[r2SCAN meta-GGA] CsRu(SO4)2 [C2/m]: electron occupation of the 2p subshell per oxygen atom = 4.9, occupied O 2p band centre relative to the VBM = -5.09 eV
[r2SCAN+rVV10] Bi1 Br1 Cl4 [C2/c]: electron occupation of the 6s subshell per bismuth atom = 2.0, occupied Bi 6s band centre relative to the VBM = -9.12 eV, electron occupation of the 6p subshell per bismuth atom = 1.8, electron occupation of the 4p subshell per bromine atom = 4.9, occupied Br 4p band centre relative to the VBM = -1.91 eV, electron occupation of the 3p subshell per chlorine atom = 5.3